Calculated properties

| Formula | Space group | Theory | Result |
|---|---|---|---|
| monoclinic S₃Sc₄SeTe₃ | C2 | r²SCAN | volume of the conventional unit cell 535.5 Å³; number of formula units Z 2 |
| tetragonal Mn₂Rh₂Sb | P-4m2 | r²SCAN | volume of the conventional unit cell (20 atoms) 306.4 Å³ |
| trigonal PtRu₄ | P-3m1 | r²SCAN | volume of the conventional unit cell 139.3 Å³; number of formula units Z 2; volume per atom 13.93 Å³ |
| trigonal Cu₃O₄P | P-3m1 | r2SCANh | volume of the conventional unit cell (16 atoms) 183.2 Å³ |
| tetragonal BiLu₂O₂PPd₂ | P4mm | r²SCAN | volume of the conventional unit cell 143.7 Å³; number of atoms in the cell 8 |
| trigonal CGaGeN | P3m1 | HSE06 | volume of the conventional unit cell 46.52 Å³; number of atoms in the cell 4; volume per atom 11.63 Å³ |
| β-CuI | P-3m1 | HSE06+D3 | volume of the conventional unit cell 112.3 Å³; number of atoms in the cell 4 |
| monoclinic Cl₆Te₄U | C2/m | r2SCAN+rVV10 | volume of the conventional unit cell (Z = 2) 744.5 Å³; volume per atom 33.84 Å³ |